Simulation summary

Compound & Symmetry & Case & Method & Remark & Result \\
\hline
half-Heusler hafnium nickel tin & F$\bar{4}$3m & - & r²SCAN & - & formation energy from the elements -0.69 eV per atom \\
rhombohedral SnCa$_{2}$Br$_{6}$ & R$\bar{3}$m & - & r2SCAN+U ΔSCF, scaled to measurement & - & est. first 4f-to-5d transition energy of Ce(III) in absorption 3.17 eV \\
Ti3Sn & Cmcm & - & r²SCAN & - & largest local moment 0.95 μ_B; magnetic polarization J 0.00 T; spin polarization ratio at the Fermi energy (absolute value) 0.00 %; energy gain of the FM state over the most stable alternative spin configuration -89 meV per magnetic atom \\
Na2PdCr2O8 & P-1 & - & r2SCAN with spin–orbit coupling & - & spin-orbit-induced spin splitting in the valence band 0.00 meV; valence-band spin-splitting strength α$_{v}$ 0.00 eV Å; SOC-induced conduction-band spin splitting 0.00 meV; conduction-band spin-splitting constant α 0.00 eV Å \\
Y5Fe2B6 & R-3m & - & r²SCAN & - & mean combined spin moment of each Fe atom and the polarization it induces 0.97 μ_B \\
Ba3Mg4La & P4/mmm & - & BLYP & - & DOS near E$_{F}$ (about ±0.4 eV) 0.945 states/eV per atom \\
monoclinic Y$_{3}$ONSe$_{2}$ & C2/m & - & r²SCAN & - & closest Y–N contact distance 2.16 angstrom; closest Y–O contact distance 2.27 angstrom; closest Y–Se contact distance 2.84 angstrom \\
monoclinic AuPS$_{2}$ & Cm & - & r2SCAN+rVV10 & - & shear modulus of elasticity 21.2 GPa; elastic modulus (E) 53.2 GPa; Poisson's ratio σ 0.26; density 5.60 g cm⁻³; inverse volume compressibility 28.7 GPa; universal elastic anisotropy (A$_{U}$) 3.5 \\
orthorhombic In$_{4}$Mg$_{4}$Sr$_{3}$ & Immm & - & r²SCAN & metallic, and in good metals electrons carry most of the heat & B/G 1.54; v$_{l}$ 3.97 km/s; transverse elastic wave velocity v$_{t}$ 2.34 km/s; average elastic wave velocity v$_{m}$ 2.59 km/s; Debye temperature (Θ$_{D}$) 250 K; theoretical minimum κ$_{L}$ 0.51 W/mK \\
monoclinic Bi$_{2}$VTi$_{8}$ & C2/m & - & r²SCAN & - & per-atom electron population of the occupied Bi(6p) states 3.8; E$_{F}$-referenced center of mass of the occupied Bi 6p partial DOS -3.89 eV \\
tetragonal Fe$_{2}$Pb$_{2}$OS$_{2}$F$_{2}$ & I4/mmm & at 4 GPa & PET-OMat-S (machine-learned potential) & - & lowest zone-center optical phonon frequency (negative if imaginary) 48.21 cm^-1 \\
orthorhombic HoSeO$_{3}$Cl & Pnma & at 300 K & r²SCAN & - & third-order force as a percentage of the second-order force for classical thermal displacements 16; percentage contribution of four-phonon processes to the scattering of heat-carrying phonons 22; percentage contribution of tunneling to thermal conductivity 11 \\
tetragonal InPd$_{2}$Mg$_{2}$ & P4/mbm & - & r²SCAN & - & density of states at the Fermi level 0.38 per eV per atom \\
trigonal ordered Sr$_{0.5}$Ca$_{0.5}$CuP & P$\bar{3}$m1 & (11$\bar{2}$0) slab, 6.0 Å film & r²SCAN & - & E$_{surf}$ 1.16 J m-2 \\
orthorhombic Pd$_{3}$IrY$_{4}$ & Pmm2 & - & r²SCAN & - & N(E$_{F}$) with SOC 0.68 per eV per atom \\
triclinic SnTi$_{3}$NiMgO$_{10}$ & P$\bar{1}$ & - & HSE & - & formation energy from the elements -2.63 eV per atom \\